| crystal | case | theory | remark | result |
|---|---|---|---|---|
| amorphous TiO2 | Tl on Ti's site, mean over sites, Fermi level at the valence band's top, against hcp Tl and ω-Ti | r2SCAN | the same calculation in HSE06 failed its lab check; a learned potential made the glass | formation energy in charge state 0 9.21 eV; formation energy in charge state -1 9.73 eV; formation energy in charge state -2 12.22 eV; formation energy in charge state -3 13.83 eV |
| rock salt RbCl | one cation vacancy plus one anion vacancy | HSE06 | - | formation energy with the defects far apart and fully ionised 2.02 eV |
| rock salt BaS | one cation vacancy plus one anion vacancy | r2SCAN | not checked against measurements | formation energy with the defects far apart and fully ionised 4.74 eV |
| melt-quenched amorphous ZrSiO₄ | substitutional arsenic on the silicon site (As_Si), mean over sites, Fermi level at the valence band's top, against black As and Si | r2SCAN | the same calculation in HSE06 failed its lab check; a learned potential made the glass | formation energy in charge state +1 3.41 eV; formation energy in charge state 0 6.39 eV; formation energy in charge state -1 7.67 eV |
| melt-quenched amorphous Na₂Si₂O₅ | substitutional cerium on the silicon site (Ce_Si), mean over sites, Fermi level at the valence band's top, against fcc Ce and Si | r2SCAN | the same calculation in HSE06 failed its lab check; a learned potential made the glass; a lower structure may be missing | formation energy in charge state -1 2.22 eV |
| amorphous TeO2 | interstitial H, mean over sites, Fermi level at the valence band's top, against H2 molecules | r2SCAN | the same calculation in HSE06 failed its lab check; a learned potential made the glass | formation energy in charge state +1 -2.24 eV; formation energy in charge state 0 0.19 eV; formation energy in charge state -1 1.72 eV |
| amorphous SrTiO3 | H on O's site, mean over sites, Fermi level at the valence band's top, against H2 molecules and O2 molecules | HSE06 | this method failed its lab check; a learned potential made the glass; the carrier often lies away from the defect | formation energy in charge state -1 8.73 eV |
| melt-quenched amorphous Si₂N₂O | substitutional vanadium on the silicon site, mean over sites, Fermi level at the valence band's top, against bcc V and Si | r2SCAN | the same calculation in HSE06 failed its lab check in oxides; a learned potential made the glass | formation energy in charge state +1 0.69 eV; formation energy in charge state 0 1.08 eV; formation energy in charge state -1 2.98 eV; formation energy in charge state -2 6.46 eV |